Calculated properties

Pd16Hf5ScSi7 [#107] by r2SCAN => unit cell volume (58 atoms) 889.1 Å³
Tl2GeF6 [#225] by r²SCAN+rVV10 => cell volume 594.0 Å³, number of formula units Z 4
PtAgNaF6 [#149] by rev-vdW-DF2 => conventional cell volume 137.5 Å³, number of formula units Z 1
CuNi6Ti [#123] by r2SCAN => volume of the unit cell 88.48 Å³, number of atoms in the cell 8
defect chalcopyrite HgGa2S4 [I-4] by r2SCAN => unit cell volume (Z = 2) 319.6 Å³
AgAu3 [#187] by HISS => conventional cell volume 70.45 Å³, number of formula units Z 1
Ta3Ge5Si [#5] by CHGNet 0.3.0 (machine-learned potential) => conventional cell volume (18 atoms) 290.5 Å³, volume per atom 16.14 Å³
CdMg2TeSe2 [#36] by HSE06 => unit cell volume 703.7 Å³, number of atoms in the cell 24, volume per atom 29.32 Å³
In3Sb [#47] by r²SCAN+rVV10 => conventional cell volume (4 atoms) 106.4 Å³
Hf3LaAs4 [#194] by r²SCAN+rVV10 => cell volume (Z = 4) 693.8 Å³
NiLaCa [#71] by r²SCAN+rVV10 => conventional cell volume 346.4 Å³, number of atoms in the cell 12
Nowotny–Juza MgLiAs by MS1 => cell volume V 234.6 Å³, number of formula units Z 4, volume per atom 19.55 Å³